At the r2SCAN level, Li3 Pa3 Se8 Zr1 (R-3m) shows a theoretical band gap in the presence of spin-orbit coupling of 0.00 eV.
According to r2SCAN, Mo1 V1 W6 (Cmmm) has a theoretical band gap in the presence of spin-orbit coupling of 0.00 eV.
At the HSE06 (with r²SCAN's spin-orbit coupling added) level, Ga5As5H5I2BrCl2 (P3m1) (gap: HSE06, wavelength: 589, thickness: 500) shows a theoretical band gap in the presence of spin-orbit coupling of 0.93 eV and a theoretical offset of the smallest direct gap above the band gap in the presence of spin-orbit interaction of 0.00 eV.
At the r2SCAN level, Ag6 In1 Sb1 (P4/mmm) shows a theoretical band gap in the presence of spin-orbit coupling of 0.00 eV.
At the HSE06 level, a random substitutional alloy of Sr3Si0.25Ge0.75O (Pnma) shows a theoretical band gap in the presence of spin-orbit coupling of 0.67 eV and a theoretical E_g bowing factor of 0.07 eV.
According to r2SCAN, Co1 Ge2 Pt1 (P2_1/m) has a theoretical band gap in the presence of spin-orbit coupling of 0.00 eV.
According to r2SCAN, Ag12GaSn3 (P4/mmm) has a theoretical band gap in the presence of spin-orbit coupling of 0.00 eV.
At the r2SCAN level, Au1 Hf2 Pt1 (P2_1/m) shows a theoretical band gap in the presence of spin-orbit coupling of 0.00 eV.
According to HSE06, Fr2TlCuI6 (Fm-3m) has a theoretical band gap in the presence of spin-orbit coupling of 0.00 eV.
According to HSE06, O12 Sr1 Tl4 U3 (Im-3m) has a theoretical band gap in the presence of spin-orbit coupling of 2.85 eV.
At the HSE06 level, Ag5BiSe5 (C2/m) shows a theoretical band gap in the presence of spin-orbit coupling of 0.00 eV.
At the r²SCAN+rVV10 level, I1 La2 Ni2 (P-6m2) shows a theoretical band gap in the presence of spin-orbit coupling of 0.00 eV.